DFT results

a SrNi2P4(111) slab (Fddd) (terminated by Sr over 2 P) was studied in r2SCAN, where its outer atoms move out from slab middle (Sr) equals -0.19 Å. a Mg5Zn2(001) slab (C2/c) (terminated by Mg over Zn) was studied in r2SCAN, where its outer atoms move out from slab middle (Mg) equals -0.52 Å. Within r2SCAN+rVV10, a C5H10N7NaO2(101) slab (P-1) (terminated by H (out of NaH) over O (out of H2O), 2 H (out of H2O), N, CN, Na (out of NaH) and N) is found to have an outer atoms move out from slab middle (H) of -0.15 Å. a ScTiRu2(110) slab (Fm-3m) (terminated by ScTiRu2 over ScTiRu2) was studied in r2SCAN, where its outer atoms move out from slab middle (Ru) equals -0.09 Å, its outer atoms move out from slab middle (Sc) equals 0.17 Å and its outer atoms move out from slab middle (Ti) equals -0.22 Å. Within r2SCAN, the (010) surface plane of matteuccite (NaHSO4·H2O) (terminated by O (out of HO) over H (out of HO) and H) is found to have an outer atoms move out from slab middle (O) of 0.02 Å. Within r2SCAN, a Co5Ni4(100) slab (I4/mmm) (terminated by Co2Ni over CoNi2) is found to have an outer atoms move out from slab middle (Co) of -0.13 Å and an outer atoms move out from slab middle (Ni) of -0.07 Å. Within r2SCAN, a PrCuPb(10-10) slab (P6_3/mmc) (terminated by a half-occupied layer of Pr over CuPb) is found to have an outer atoms move out from slab middle (Pr) of -0.33 Å. Within r2SCAN, the (11-2) surface of Pd7Ga3 (C2/m) (ending in Pd2Ga over Pd) is found to have an outer atoms move out from slab middle (Pd) of -0.09 Å and an outer atoms move out from slab middle (Ga) of -0.05 Å.